CaTa4Se8 in R-3m was studied in r2SCAN, where its shear modulus equals 27.2 GPa, its Young's modulus E equals 67.6 GPa, its Poisson's ratio (μ) equals 0.24, its mass density equals 7.42 g/cc, its bulk modulus (K) equals 39.5 GPa and its universal anisotropic index equals 2.1. Within r2SCAN+rVV10, AgTeSe3 in C2/m is found to have a shear modulus of 9.4 GPa, a Young's modulus E of 25.2 GPa, a Poisson's ratio (μ) of 0.34, a mass density of 5.52 g/cc, a bulk modulus (K) of 22.2 GPa and a universal anisotropic index of 3.5. Within r2SCAN, SrSnS$_3$ in Pnma, No. 62 is found to have a shear modulus of 29.7 GPa, a Young's modulus E of 75.8 GPa, a Poisson's ratio (μ) of 0.28, a mass density of 4.37 g/cc, a bulk modulus (K) of 55.3 GPa and a universal anisotropic index of 0.78. bismuth vanadium tetraoxide in C2, No. 5 was studied in r2SCAN, where its shear modulus equals 21 GPa and its Young's modulus E equals 48 GPa. Within r2SCAN, La$_8$AuSn$_2$ in C2/m, No. 12 is found to have a shear modulus of 13.1 GPa, a Young's modulus E of 35.1 GPa, a Poisson's ratio (μ) of 0.34, a mass density of 7.01 g/cc, a bulk modulus (K) of 36.0 GPa and a universal anisotropic index of 2.0. Within r2SCAN, La$_4$Sn$_2$O in P2$_1$/m, No. 11 is found to have a shear modulus of 22.7 GPa, a Young's modulus E of 58.8 GPa, a Poisson's ratio (μ) of 0.30, a mass density of 6.28 g/cc, a bulk modulus (K) of 46.8 GPa and a universal anisotropic index of 1.4. Within r2SCAN, Bi$_2$MgRhO$_6$ in P2$_1$/c, No. 14 is found to have a shear modulus of 65.2 GPa, a Young's modulus E of 163 GPa, a Poisson's ratio (μ) of 0.25, a mass density of 8.71 g/cc, a bulk modulus (K) of 107 GPa and a universal anisotropic index of 0.16. Within r2SCAN+rVV10, Y$_4$ScTe$_5$ in I4/mmm, No. 139 is found to have a shear modulus of 28.6 GPa, a Young's modulus E of 75.1 GPa, a Poisson's ratio (μ) of 0.31, a mass density of 6.11 g/cc, a bulk modulus (K) of 66.3 GPa and a universal anisotropic index of 1.8. Within r2SCAN, La$_2$Pt$_4$Si$_3$Sb in P$\bar{4}$m2, No. 115 is found to have a shear modulus of 43.5 GPa, a Young's modulus E of 118 GPa, a Poisson's ratio (μ) of 0.36, a mass density of 10.8 g/cc, a bulk modulus (K) of 141 GPa and a universal anisotropic index of 0.51. Within r2SCAN, Ti2PdSn in P4/mmm is found to have a shear modulus of 55.7 GPa, a Young's modulus E of 147 GPa, a Poisson's ratio (μ) of 0.32, a mass density of 7.71 g/cc, a bulk modulus (K) of 135 GPa and a universal anisotropic index of 1.5. Within r2SCAN, Ca$_2$Pd$_6$Ge in C2/m, No. 12 is found to have a shear modulus of 36.1 GPa, a Young's modulus E of 97.9 GPa, a Poisson's ratio (μ) of 0.36, a mass density of 8.11 g/cc, a bulk modulus (K) of 113 GPa and a universal anisotropic index of 0.37. SrSn$_5$ in Immm, No. 71 was studied in r2SCAN, where its shear modulus equals 20.5 GPa, its Young's modulus E equals 53.0 GPa, its Poisson's ratio (μ) equals 0.29, its mass density equals 6.37 g/cc, its bulk modulus (K) equals 42.1 GPa and its universal anisotropic index equals 0.67. Within r2SCAN, Zr2(PO4)3 in R-3c is found to have a shear modulus of 33.6 GPa, a Young's modulus E of 89.4 GPa, a Poisson's ratio (μ) of 0.33, a mass density of 2.92 g/cc, a bulk modulus (K) of 73.4 GPa and a universal anisotropic index of 1.8. CaMgCu$_2$Al$_2$ in Cmmm, No. 65 was studied in PBEsol, where its shear modulus equals 47 GPa and its Young's modulus E equals 116 GPa. BaRu(BO$_3$)$_2$ in R$\bar{3}$c, No. 167 was studied in r2SCAN, where its shear modulus equals 30.5 GPa, its Young's modulus E equals 83.6 GPa, its Poisson's ratio (μ) equals 0.37, its mass density equals 4.78 g/cc, its bulk modulus (K) equals 95.1 GPa and its universal anisotropic index equals 2.5. HfTi4N4 in I4/m was studied in r2SCAN, where its shear modulus equals 139 GPa and its Young's modulus E equals 351 GPa.